{"formula": "Mn3CdO4 (manganese cadmium oxide)", "sg": "Pmmm, #47", "xc": "MVS", "remark": "not the ground state", "net moment m per formula unit [μB]": 15.00}
{"formula": "Y-Co-Ir compound YCo4Ir", "sg": "P-6m2, #187", "xc": "r2SCAN", "magnetic moment per formula unit [μB]": 7.60}
{"formula": "Mn-Pt-Al compound Mn3Pt4Al", "sg": "P4/mmm, #123", "xc": "r2SCAN", "M_tot [μB per formula unit]": 0.00}
{"formula": "CsFeS2 (cesium iron sulfide)", "sg": "I-42d, #122", "xc": "r2SCAN", "total spin moment [μB/formula unit]": 0.00}
{"formula": "Ti-Ir-Co compound Ti2IrCo", "sg": "R-3m, #166", "xc": "r2SCAN", "net magnetic moment [μB per formula unit]": 0.00}
{"formula": "Cu5Sb4Te5", "sg": "Imm2, #44", "xc": "r2SCAN", "net moment m per formula unit [μB]": 0.00}
{"formula": "Yb-211 (BaYb2CuO5)", "xc": "B3LYP", "magnetic moment [μB/formula unit]": 1.00}
{"formula": "BaLa2TiO6 (barium lanthanum titanium oxide)", "sg": "Pc, #7", "xc": "r2SCAN", "net moment m per formula unit [μB]": 0.00}
{"formula": "SrRu2Si2 (strontium ruthenium silicide)", "sg": "I4/mmm, #139", "xc": "r2SCAN", "total spin moment per formula unit [μB]": 0.00}
{"formula": "Zn3Ge2 (zinc germanide)", "sg": "R-3c, #167", "xc": "r2SCAN", "magnetic moment [μB per formula unit]": 0.00}
{"formula": "Nb-Ir compound Nb3Ir", "sg": "Pm-3n, #223", "xc": "r²SCAN+rVV10", "magnetic moment [μB/formula unit]": 0.00}
{"formula": "LuBi23Ge2O40", "sg": "P1, #1", "xc": "r²SCANh", "total spin moment [μB per formula unit]": 0.00}